Calculated properties

Y$_5$ScN$_6$ (#12) / r2SCAN / effective hole mass along a direction 30° from the a axis: 0.48 m_0 / hole effective mass at 30° from the normal to the ab plane: 0.52 m_0 / m$_h$* (∥ b): 0.52 m_0
RhTe6Br3 (R-3c) / r²SCAN+rVV10 / hull distance: 0.0 meV/atom / cohesion energy: 2.88 eV per atom / ρ: 5.96 g/cm^3 / spin-orbit-corrected formation energy per atom: -0.342 eV per atom
ordered Hf$_{0.5}$Zr$_{0.5}$C (#166) / r2SCAN / superconducting transition temperature for μ* = 0.10: 0.00 K / superconducting transition temperature for μ* = 0.16: 0.00 K
MnPb$_4$ (#69) / r2SCAN (remark: not the ground state) / average volume per atom: 29.7 Å^3/atom
Y$_2$Fe$_2$Al$_2$C (#12) / r2SCAN / maximum ρλ over the transport axes: 104 ×10⁻¹⁶ Ω m²
Tb12Re5C15 (P-62m) / r2SCAN / average QTAIM atomic volume of Tb: 16.2 Å3 / average QTAIM atomic volume of Re: 20.9 Å3 / average QTAIM atomic volume of C: 14.2 Å3
ordered Ga$_{0.5}$Al$_{0.5}$Se (#140) / r2SCAN / cell parameter a: 7.846 angstrom / unit cell dimension c: 6.187 angstrom / ρ: 4.441 g/cm^3 / ⟨d$_{NN}$⟩: 2.575 angstrom
Ti$_3$Ga, thin (111)-oriented layer, t ≈ 9 Å, outermost Ga atoms replaced with Al / vdW-DF-cx / DOS near E$_F$ (about ±0.2 eV): 1.132 states/eV per atom / spin polarization around the Fermi energy: 11.85 % / largest single-site spin moment (m$_{max}$): 0.687 μB